{"formula": "stannic oxide", "sg": "Pbca, No. 61", "xc": "DFT (r2SCAN)", "density [g/cm³]": 6.573, "mean distance to the nearest neighbour [Å]": 2.048, "lattice constant a [Å]": 5.491, "lattice constant b [Å]": 9.649, "lattice constant c [Å]": 5.748, "mean distance from the Sn site to its 6 nearest neighbours [Å]": 2.068, "experimental value": "SnO2 (cassiterite, P42/mnm): density = 7 g/cm³ (synthetic)"}
{"formula": "Li5CrI8", "sg": "Cmmm, No. 65", "xc": "r2SCAN+U+rVV10", "effective density of valence states at 300 K [per cm³]": 1.5e+20, "distance to the next valence band of its spin [eV]": 0.00, "distance to the valence top of the other spin [eV]": 0.06}
{"formula": "Sr5PoSe4", "sg": "I4/m, No. 87", "xc": "r2SCAN+rVV10", "energy above hull [meV/atom]": 31, "cohesive energy [eV/atom]": 4.53, "density [g/cm³]": 4.96, "formation energy with spin-orbit coupling [eV/atom]": -2.209}
{"formula": "Ba4AuSn", "sg": "C2/c, No. 15", "xc": "DFT (r2SCAN)", "site moments (Au) [μB]": 0.07}
{"formula": "calcium copper arsenate hydroxide", "sg": "P212121, No. 19", "xc": "DFT (r2SCAN)", "rms displacement along one axis at 0 K (Ca) [Å]": 0.049, "rms displacement along one axis at 0 K (Cu) [Å]": 0.042, "rms displacement along one axis at 0 K (H) [Å]": 0.123, "rms displacement along one axis at 0 K (As) [Å]": 0.035, "rms displacement along one axis at 0 K (O) [Å]": 0.059}
{"formula": "ScNi3CuB", "sg": "P6/mmm, No. 191", "xc": "DFT (r2SCAN)", "field gradient Vzz (Ni) [×10²¹ V/m²]": -3.43, "field gradient's asymmetry (Ni)": 0.10, "quadrupole coupling size (Ni) [MHz]": 13.4, "highest NQR line (Ni) [MHz]": 6.73, "field gradient Vzz (Cu) [×10²¹ V/m²]": -4.35, "field gradient's asymmetry (Cu)": 0.00}
{"formula": "wurtzite ZnTe", "sg": "P63mc", "xc": "DFT-PBEsol", "formation energy [eV/atom]": -0.38, "experimental value": "ZnTe (F-43m): formation enthalpy = -28.1 kcal/mol, or -0.609 eV/atom (298 K)"}
{"formula": "FeV(PO4)2F2", "sg": "P-1, No. 2", "xc": "Boltzmann equation in the hybrid HSE06", "share of the lattice thermal conductivity that is tunnelling between modes at 300 K by the Boltzmann equation in HSE06 [%]": 11.65, "mean width of the phonons, as a share of their frequency, at 300 K by the Boltzmann equation in HSE06 [%]": 2.89}